Simulation summary

r2SCAN+U predicts that Ni2PdF6 (P42/mnm) (at 300 K) has a lattice thermal conductivity of 8.9 W/(m K), an isotopically pure lattice thermal conductivity of 9.1 W/(m K), a lattice thermal conductivity in 100 nm grains of 6.4 W/(m K), a lattice thermal diffusivity of 3.1 mm²/s, an isochoric heat capacity of 2.92 MJ/(m³ K) and a heat capacity weighted anharmonic linewidth percent of frequency of 1.6.

r2SCAN+U predicts that GaAlCr2O6 (No. 146) (temp. 300 K) has a lattice thermal conductivity (a) of 18 W/(m K), a lattice thermal conductivity (b) of 18 W/(m K) and a lattice thermal conductivity (c) of 20 W/(m K).